lanthanum yttrium oxide (LaYO3) (P2_1/m, no. 11), conduction-band electrons by r²SCAN+SOC → thermoelectric power at 300 K and a carrier density of 1e+18 cm⁻³ -439 μV/K, thermoelectric power at 300 K and a carrier density of 1e+19 cm⁻³ -246 μV/K, thermoelectric power at 300 K and a carrier density of 1e+20 cm⁻³ -88 μV/K, thermoelectric power at 300 K and a carrier density of 1e+21 cm⁻³ -20 μV/K
VMn3Co4 (I4/mmm, no. 139) by r2SCAN → ρλ product along the least favorable axis 46.3 ×10⁻¹⁶ Ω m², charge-current spin polarization P_j 74 %
R3c BiFeO3(11-20) on Fm-3m CaF2(110) by r²SCAN+rVV10 → work of separation per unit area 1.06 J/m², shortest interatomic distance across the interface 2.27 Å, interface dipole (ID) 0.82 eV
CaSc5Au6 (Immm) by r2SCAN → dip position in the reflection spectrum 490 nm, dip reflectance 27 %
Ta4W5 (I4/mmm, no. 139), (1 0 1) surface, 12.1 Å film by HSE06 → electron work function 3.93 eV
CaIrZn2 (Cmcm, no. 63) by r2SCAN → plasma frequency 4.14 eV, root mean square (RMS) electron velocity on the Fermi surface 5.13 ×10⁵ m/s, figure of merit ρ_0λ 16.7 ×10⁻¹⁶ Ω m², lowest free-carrier plasma energy 3.21 eV, ω_p,max 4.69 eV, ρλ product along the best axis 14.6 ×10⁻¹⁶ Ω m²
Ba3MoO6 (C2/m, no. 12) by PET-MAD-S 1.6 (machine-learned potential) → volume 16.9 A^3/atom
RbNaZn2P2 (P-3m1), P vacancy by DD-RSH-CAM (remark: further charges may be stable) → ε(0/2−) − E_v 1.63 eV, E_c − ε(0/2−) 0.19 eV
CuZnRhF6 (P42nm), at 300 K by r2SCAN → median MFP of heat-carrying phonons 14 nm, v_median of heat-carrying phonons 2.2 km/s, median τ of heat-carrying phonons 5.0 ps
RhCoNi2Cu2 (Cm) by PBEsol → volume 11.3 A^3/atom
Ta2P3 (C2/m) by PET-OMat-S (machine-learned potential) → bulk modulus B_0 116 GPa
LaRh3Zn2 (P6/mmm, no. 191) by r2SCAN → density ρ 9.27 g cm⁻³, E_compound − E_competing phases 14 meV per atom, density of states at the Fermi energy 0.50 per eV per atom
Ag2H2P2O7 (Fddd, no. 70) by r2SCAN → 4d orbital population per Ag atom (occupied states) 10, centre of gravity of the occupied Ag 4d states with respect to the top of the valence band -1.03 eV, 1s orbital population per H atom (occupied states) 0.4, centre of gravity of the occupied H 1s states with respect to the top of the valence band -8.99 eV, 3p orbital population per P atom (occupied states) 1.1, centre of gravity of the occupied P 3p states with respect to the top of the valence band -6.63 eV
Sr3Ti2O7(001) (I4/mmm) with a Ca2Si(001) (Pnma) overlayer by r²SCAN+rVV10 with HSE06 band edges → VBM of Ca2Si relative to Sr3Ti2O7 3.42 eV, CBM of Ca2Si relative to Sr3Ti2O7 0.64 eV
FeSi-type RuGe by WC → lowest Γ-point phonon frequency excluding acoustic modes (imaginary reported as negative) 114.0 cm-1
La2Pd4Pt2In (C2/m) by r²SCAN+rVV10 → electronic density of states near the Fermi level (within about 0.2 eV) 0.395 states/eV per atom